K5Na7O6 (space group P1), metal: K, role: anode / DFT (r2SCAN) / gravimetric K capacity (0.05 V lower cut-off): 0 mAh/g